Computed values

ZrNiAuIn (F-43m), 197Au Mössbauer effect
functional: r²SCAN
quadrupole splitting ΔEQ of Au: 0.00 mm/s

Y16Mg3Ni4Al (R3m)
functional: r²SCAN
Vzz at the Mg nucleus: 0.19 ×10²¹ V/m²
η of the EFG at Mg: 0.56
Mg quadrupolar coupling magnitude: 0.916 MHz
Mg NQR frequency ν_NQR (highest line): 0.260 MHz
Vzz at the Al nucleus: 0.08 ×10²¹ V/m²
η of the EFG at Al: 0.00

Zr2ON2 (I4/mmm)
functional: r²SCAN
mean net atomic charge of Zr from Bader analysis: 2.43 e
mean net atomic charge of O from Bader analysis: -1.31 e
mean net atomic charge of N from Bader analysis: -1.78 e

K3Ac3US8 (R-3m)
functional: r2SCAN+rVV10
hole eff. mass (ab plane): 20 m₀